Calculated properties

Task: estimate the r²SCAN result for Zn5ZrLa4 in P4/mmm, #123.
Answer: volume 24.6 Å³/atom

Q: What does r2SCAN+U give for BaCo(SeO3)2 in C2/c?
A: The volume is 16.6 Å³/atom.